DFT results

DFT (PBE) predicts that tetragonal CoPTb4 (P4/mcc) has a unit cell volume of 288.7 Å³ and a number of formula units Z of 2. DFT (r2SCAN) gives monoclinic CrLa2O6Ru (P2_1/c) a unit cell volume (20 atoms) of 243.8 Å³. hybrid DFT (HSE06) gives orthorhombic CuGe2N3 (Cmc2_1) a unit cell volume (24 atoms) of 270.0 Å³. DFT (r2SCAN) predicts that stannite Cu2GeHgTe4 (I-42m) has a unit cell volume (16 atoms) of 458.9 Å³ and a volume per atom of 28.68 Å³. WC gives cubic sodium oxide (Fm-3m) a unit cell volume of 172.3 Å³, a number of atoms in the cell of 12 and a volume per atom of 14.36 Å³. vdW-DF-cx predicts that PdGeSe3 (C2/m) has a unit cell volume of 487.9 Å³ and a number of formula units Z of 4. DFT (r2SCAN) predicts that cubic N8Ti7Zr (Fm-3m) has a unit cell volume of 629.1 Å³ and a number of atoms in the cell of 64. DFT (PBE) predicts that tetragonal cesium tetraiodoaluminate (I4_1/a) has a unit cell volume (Z = 4) of 1289 Å³ and a volume per atom of 53.71 Å³. DFT (PBEsol) predicts that zinc-blende GaN (F-43m) has a unit cell volume (8 atoms) of 91.02 Å³. DFT (r2SCAN) gives Mg5PdSn (P4/mmm) a unit cell volume of 149.9 Å³ and a number of atoms in the cell of 7. DFT (r2SCAN) gives cubic AsAuLaNa (F-43m) a unit cell volume of 385.4 Å³, a number of formula units Z of 4 and a volume per atom of 24.09 Å³. r2SCAN+rVV10 gives orthorhombic AlB4Sc (Cmmm) a unit cell volume of 223.4 Å³ and a number of atoms in the cell of 24. r2SCAN+D4 predicts that rhombohedral Bi2Sb2Se3Te3 (R3m) has a unit cell volume (hexagonal axes) of 937.8 Å³, a number of atoms in the cell of 30 and a volume per atom of 31.26 Å³. DFT (PBEsol) predicts that scheelite-type barium tungstate (I4_1/a) has a unit cell volume of 394.8 Å³ and a number of atoms in the cell of 24. DFT (r2SCAN) predicts that tetragonal CuGa5Hf (P4/mmm) has a unit cell volume (Z = 1) of 115.8 Å³ and a volume per atom of 16.54 Å³. PET-MAD-S 1.6 (machine-learned potential) gives hexagonal N2NbZr (P-6m2) a unit cell volume of 45.23 Å³, a number of atoms in the cell of 4 and a volume per atom of 11.31 Å³. DFT (PBE) predicts that 3C-silver has a unit cell volume (4 atoms) of 71.22 Å³ and a volume per atom of 17.81 Å³. DFT (r2SCAN) predicts that rhombohedral GaNiSe8V3 (R3m) has a unit cell volume (hexagonal axes, Z = 3) of 810.0 Å³ and a volume per atom of 20.77 Å³. r2SCAN+rVV10 predicts that monoclinic CrGe2Mn2N5 (P2_1) has a unit cell volume of 230.4 Å³ and a number of formula units Z of 2. DFT (PBEsol) predicts that Sr3ZnFe2O6 (P4/mmm) has a unit cell volume of 157.2 Å³ and a number of formula units Z of 1. r2SCAN+rVV10 gives Rb2BiPuTe4 (P2/m) a unit cell volume (Z = 1) of 308.0 Å³. DFT (PBE) gives monoclinic GeSiTaTi (Cm) a unit cell volume of 128.4 Å³ and a number of atoms in the cell of 8. r2SCAN+rVV10 gives trigonal AlIrKMgO6 (P312) a unit cell volume (Z = 1) of 141.2 Å³. MS0 gives NbMo3 (Fm-3m) a unit cell volume of 256.6 Å³ and a number of atoms in the cell of 16. OFR2 gives hexagonal diiron arsenide (P-62m) a unit cell volume (9 atoms) of 109.8 Å³. DFT (r2SCAN) gives LiAs (P3221) a unit cell volume of 109.0 Å³ and a number of atoms in the cell of 6. PET-OMat-S (machine-learned potential) predicts that rhombohedral AlN2Sc (R3m) has a unit cell volume (hexagonal axes) of 151.9 Å³ and a number of formula units Z of 3. CHGNet 0.3.0 (machine-learned potential) gives rock-salt barium selenide a unit cell volume (8 atoms) of 294.2 Å³. DFT (PBEsol) predicts that monoclinic As3Mg2PPt10 (C2) has a unit cell volume (32 atoms) of 516.6 Å³. r2SCAN+rVV10 predicts that monoclinic In6Mo23Rb2S14Se10W (Pm) has a unit cell volume of 1196 Å³, a number of atoms in the cell of 56 and a volume per atom of 21.36 Å³. DFT (r2SCAN) gives RbFe2As2 (I4/mmm) a unit cell volume of 204.5 Å³ and a number of atoms in the cell of 10. hybrid DFT (HSE06) gives wurtzite MgS (P63mc) a unit cell volume of 90.54 Å³, a number of formula units Z of 2 and a volume per atom of 22.63 Å³.